DFT results

With r²SCAN+rVV10, we obtain for C4H4BrCu3N6 [P-1] a nearest-neighbour bond length d(C–H) of 1.08 Å, a nearest-neighbour bond length d(C–N) of 1.32 Å, a nearest-neighbour bond length d(Cu–N) of 1.86 Å and a nearest-neighbour bond length d(Cu–Br) of 2.50 Å.
Calculations on Sr2Au4AlGe3 [P-4m2] with r2SCAN yield a nearest-neighbour bond length d(Au–Ge) of 2.57 Å, a nearest-neighbour bond length d(Au–Al) of 2.62 Å and a nearest-neighbour bond length d(Sr–Ge) of 3.36 Å.
With r²SCAN+rVV10, we obtain for C17H13CoN2Se2 [P-1] a nearest-neighbour bond length d(H–C) of 1.08 Å, a nearest-neighbour bond length d(N–C) of 1.33 Å, a nearest-neighbour C–C distance of 1.35 Å, a nearest-neighbour bond length d(C–Se) of 1.89 Å and a nearest-neighbour bond length d(Co–C) of 2.05 Å.
With r2SCAN, we obtain for NbW14Mo [Cmmm] a nearest-neighbour W–W distance of 2.73 Å, a nearest-neighbour bond length d(Nb–W) of 2.75 Å and a nearest-neighbour bond length d(W–Mo) of 2.75 Å.
Calculations on Tl6Fe3Cl14 [P1] with r²SCAN+U+rVV10 yield a nearest-neighbour bond length d(Fe–Cl) of 2.20 Å and a nearest-neighbour bond length d(Tl–Cl) of 3.01 Å.
Calculations on CaAs2S4 [P1] with r²SCAN+rVV10 yield a nearest-neighbour bond length d(As–S) of 2.16 Å and a nearest-neighbour bond length d(Ca–S) of 2.80 Å.
With r2SCAN, we obtain for CrSbSe2 [R-3m] a nearest-neighbour bond length d(Cr–Se) of 2.51 Å and a nearest-neighbour bond length d(Sb–Se) of 2.83 Å.
Calculations on Fe2CoRh8 [C2/m] with r2SCAN yield a nearest-neighbour bond length d(Fe–Rh) of 2.61 Å, a nearest-neighbour Rh–Rh distance of 2.63 Å and a nearest-neighbour bond length d(Co–Rh) of 2.64 Å.